Simulation summary

compound; space group; method; result
Ag2BeSnSe4; I-4, #82; HSE06; "ε_inf 7.33; refractive index n 2.71; birefringence 0.010; reflectance in the transparent region below the gap 0.212; clamped-ion polarisability 31.2 Å³ per formula unit"
Zn2Si5O12; P21; r2SCAN; "ε_inf 2.45; min. optical phonon freq. (Γ point) 57 cm⁻¹; ω_max(Γ) with LO–TO splitting 1225 cm⁻¹"